Calculated properties

AM05 predicts that La3LuLi4O4 [I4mm] (on the lattice of La3LuAg4O4) has a calculated bandgap energy of 0.00 eV.
DFT (PBEsol) gives cubic Rb2KRuF6 [Fm-3m] a magnetic moment per atom of 0.10 Bohr magnetons per atom.
DFT (r2SCAN) predicts that monoclinic CaZnP [C2/m] has a VBM shift per unit temperature at room temperature excluding lattice expansion of 0.06 meV/K, a zero-point renormalization of the valence band maximum at fixed lattice parameters of 31 meV and a valence band edge shift at room temperature (fixed lattice) of 39 meV.
isotropic Eliashberg theory in PBEsol gives orthorhombic TiVC2 [Pmmn] an isotropic Eliashberg T_c of 6.7 K.
DFT (r2SCAN) gives monoclinic RbSm(CO3)2 [C2/c] a hole effective mass at 18° from [101] of 2.7 m_e, a hole eff. mass (b direction) of 4.8 m_e and a hole effective mass at 6° from [10−1] of 17 m_e.
DFT (r2SCAN) predicts that rhombohedral LaSc2 [R-3m] has a ⟨q_Bader⟩(La) of -0.34 e.
r2SCAN+rVV10 predicts that a randomly mixed alloy of Zn0.886Hg0.114Se [F-43m] has a mixing energy per atom (ΔE_mix) of 6.1 meV per atom, an interaction parameter Ω of 0.121 eV per shared site, a mass density of 5.75 g/cm^3 and an excess volume relative to Vegard's law of -0.2 %.
DFT (r2SCAN) predicts that cubic V3Ni2N [P4132] has a main component V_zz of the EFG tensor at V of 5.41 ×10²¹ V/m², a V quadrupolar asymmetry parameter η_Q of 0.74, a V quadrupolar coupling magnitude of 6.80 MHz, a maximum vanadium nuclear quadrupole resonance (NQR) frequency of 1.37 MHz, a main component V_zz of the EFG tensor at Ni of 0.35 ×10²¹ V/m² and a Ni quadrupolar asymmetry parameter η_Q of 0.21.
DFT (r2SCAN) gives Zn migration by the vacancy mechanism in In2O3 (bixbyite, on In's site, paired with a vacancy of In, charge -4) (remark: The guest and the vacancy have formal charges of one sign, so they may repel, and be kept together only by the definition; this method missed its lab check) a 3D migration barrier of 1.98 eV.
DFT (r2SCAN) gives tetragonal BaPd4Al8 [I4/mmm] a ΔE_f of -0.61 eV per atom.
r2SCAN+D3 predicts that orthorhombic BeSiN2 [Pna21] has a ΔE_f of -1.45 eV per atom.
r2SCAN+rVV10 gives orthorhombic SnBiAsS [Pmm2] a main component V_zz of the EFG tensor at Sn of -13.4 ×10²¹ V/m², a Sn quadrupolar asymmetry parameter η_Q of 0.22, a main component V_zz of the EFG tensor at Bi of 35.3 ×10²¹ V/m², a Bi quadrupolar asymmetry parameter η_Q of 0.20, a Bi quadrupolar coupling magnitude of 360 MHz and a maximum bismuth nuclear quadrupole resonance (NQR) frequency of 59.9 MHz.